Simulation summary

Crystal  Space group  Theory  Remark  Result
cubic intermetallic La2NiGa6  Fm-3m  r²SCAN  metallic, and in good metals electrons carry most of the heat  bulk over shear modulus 1.94; longitudinal sound speed 4.41 km/s; transverse sound speed 2.44 km/s; mean sound speed 2.72 km/s; Debye temperature 300 K; minimum lattice thermal conductivity 0.71 W/(m K)
Fr3RbTe2O8  P-3m1  r2SCAN shifted to the HSE06 gap  -  refractive index at long wavelengths 1.69; electronic permittivity 2.86; refractive index at 589 nm 1.72; birefringence at long wavelengths 0.034; birefringence at 589 nm 0.037; Abbe number 39
monoclinic C10H16CdN6NiO2  C2/c  r²SCAN  -  r2SCAN gap without the coupling 3.61 eV
monoclinic intermetallic Mo2Rh6Pt  C2/m  r²SCAN  -  nearest neighbours (Mo–Rh) 2.63 Å; nearest neighbours (Rh–Pt) 2.70 Å